According to PBEsol, thiospinel NiRh2S4 has a unit-cell volume of 878.8 Å³ and a number of atoms in the cell of 56.
According to SevenNet-0 (machine-learned potential), triclinic Mg4Sn2SiGeN8 (P1) has a unit cell volume of 206.1 Å³ and a number of formula units Z of 1.
At the r²SCAN0 level, PbCl2-type BaBr2 shows a volume of the unit cell of 412.3 Å³ and a number of formula units Z of 4.
At the PBEsol level, tetragonal V5RuSi2 (P-4m2) shows a unit cell volume of 99.99 Å³ and a number of atoms in the cell of 8.
At the r²SCAN level, cubic PrMgPd2 (Fm-3m) shows a volume of the conventional unit cell of 329.6 Å³, a number of formula units Z of 4 and a volume per atom of 20.60 Å³.
According to PBEsol, orthorhombic VNi (Cmmm) has a volume of the unit cell of 92.68 Å³, a number of atoms in the cell of 8 and a volume per atom of 11.58 Å³.
According to PBE0, tetragonal CdHgZn2Se4 (P-42m) has a cell volume V of 207.8 Å³ and a number of formula units Z of 1.
According to PBEsol, monoclinic ScInN2 (Cm) has a unit cell volume of 235.4 Å³, a number of formula units Z of 4 and a volume per atom of 14.71 Å³.